DFT results

tetragonal MnNi2As in P4/mmm, tetragonal / PET-OMat-S (machine-learned potential) / unit-cell volume 48.32 Å³ / number of atoms in the cell 4
PaTiTc2 in Fm-3m / r2SCAN / unit cell volume (16 atoms) 278.1 Å³
rock-salt MgS in Fm-3m / r2SCAN / cell volume 140.9 Å³ / number of formula units Z 4
Au2Ag2Ga in Cmcm / SG4 / volume of the unit cell 342.9 Å³ / number of atoms in the cell 20